DFT (r2SCAN) gives CuSc5Se8 [F-43m] a vib. free energy (50 K) of 29 meV atom⁻¹, a vib. free energy (100 K) of 25 meV atom⁻¹, a vib. free energy (200 K) of 5 meV atom⁻¹, a vib. free energy (298 K) of -27 meV atom⁻¹, a vib. free energy (600 K) of -166 meV atom⁻¹ and a vib. free energy (1000 K) of -409 meV atom⁻¹.
DFT (r2SCAN) predicts that MgCdO$_{2}$ [Cm] has a vib. free energy (50 K) of 61 meV atom⁻¹, a vib. free energy (100 K) of 59 meV atom⁻¹, a vib. free energy (200 K) of 47 meV atom⁻¹, a vib. free energy (298 K) of 29 meV atom⁻¹, a vib. free energy (600 K) of -65 meV atom⁻¹ and a vib. free energy (1000 K) of -246 meV atom⁻¹.
r2SCAN+rVV10 predicts that Ag3TaS4 [P-43m] has a vib. free energy (50 K) of 32 meV atom⁻¹, a vib. free energy (100 K) of 26 meV atom⁻¹, a vib. free energy (200 K) of 3 meV atom⁻¹, a vib. free energy (298 K) of -30 meV atom⁻¹, a vib. free energy (600 K) of -175 meV atom⁻¹ and a vib. free energy (1000 K) of -425 meV atom⁻¹.
DFT (r2SCAN) predicts that Yb3P6O6N8 [P-3] has a vib. free energy (50 K) of 97 meV atom⁻¹, a vib. free energy (100 K) of 95 meV atom⁻¹, a vib. free energy (200 K) of 86 meV atom⁻¹, a vib. free energy (298 K) of 71 meV atom⁻¹, a vib. free energy (600 K) of -5 meV atom⁻¹ and a vib. free energy (1000 K) of -156 meV atom⁻¹.
r2SCAN+rVV10 gives AcBr$_{3}$ [P6$_{3}$/m] a vib. free energy (50 K) of 17 meV atom⁻¹, a vib. free energy (100 K) of 10 meV atom⁻¹, a vib. free energy (200 K) of -19 meV atom⁻¹, a vib. free energy (298 K) of -60 meV atom⁻¹, a vib. free energy (600 K) of -231 meV atom⁻¹ and a vib. free energy (1000 K) of -518 meV atom⁻¹.
r2SCAN+rVV10 gives α-K$_{2}$Te$_{2}$ a vib. free energy (50 K) of 14 meV atom⁻¹, a vib. free energy (100 K) of 5 meV atom⁻¹, a vib. free energy (200 K) of -29 meV atom⁻¹, a vib. free energy (298 K) of -75 meV atom⁻¹, a vib. free energy (600 K) of -260 meV atom⁻¹ and a vib. free energy (1000 K) of -566 meV atom⁻¹.
r2SCAN+U+rVV10 predicts that TlFeBr$_{3}$ [Pnma] has a vib. free energy (50 K) of 17 meV atom⁻¹, a vib. free energy (100 K) of 8 meV atom⁻¹, a vib. free energy (200 K) of -24 meV atom⁻¹, a vib. free energy (298 K) of -67 meV atom⁻¹, a vib. free energy (600 K) of -245 meV atom⁻¹ and a vib. free energy (1000 K) of -541 meV atom⁻¹.
DFT (r2SCAN) predicts that Mg2(PO4)(OH) [Pnma] has a vib. free energy (50 K) of 114 meV atom⁻¹, a vib. free energy (100 K) of 113 meV atom⁻¹, a vib. free energy (200 K) of 107 meV atom⁻¹, a vib. free energy (298 K) of 96 meV atom⁻¹, a vib. free energy (600 K) of 31 meV atom⁻¹ and a vib. free energy (1000 K) of -105 meV atom⁻¹.
r2SCAN+U predicts that CdCo$_{2}$F$_{6}$ [P-31m] has a vib. free energy (50 K) of 47 meV atom⁻¹, a vib. free energy (100 K) of 45 meV atom⁻¹, a vib. free energy (200 K) of 32 meV atom⁻¹, a vib. free energy (298 K) of 10 meV atom⁻¹, a vib. free energy (600 K) of -98 meV atom⁻¹ and a vib. free energy (1000 K) of -298 meV atom⁻¹.
DFT (r2SCAN) predicts that In$_{6}$TeO$_{12}$ [R-3] has a vib. free energy (50 K) of 64 meV atom⁻¹, a vib. free energy (100 K) of 62 meV atom⁻¹, a vib. free energy (200 K) of 53 meV atom⁻¹, a vib. free energy (298 K) of 35 meV atom⁻¹, a vib. free energy (600 K) of -54 meV atom⁻¹ and a vib. free energy (1000 K) of -229 meV atom⁻¹.
DFT (r2SCAN) gives AgMgZnF$_{6}$ [C2/c] a vib. free energy (50 K) of 49 meV atom⁻¹, a vib. free energy (100 K) of 47 meV atom⁻¹, a vib. free energy (200 K) of 35 meV atom⁻¹, a vib. free energy (298 K) of 13 meV atom⁻¹, a vib. free energy (600 K) of -91 meV atom⁻¹ and a vib. free energy (1000 K) of -287 meV atom⁻¹.
r2SCAN+rVV10 gives olivine-type Li$_{2}$ZnI$_{4}$ a vib. free energy (50 K) of 20 meV atom⁻¹, a vib. free energy (100 K) of 12 meV atom⁻¹, a vib. free energy (200 K) of -17 meV atom⁻¹, a vib. free energy (298 K) of -58 meV atom⁻¹, a vib. free energy (600 K) of -228 meV atom⁻¹ and a vib. free energy (1000 K) of -512 meV atom⁻¹.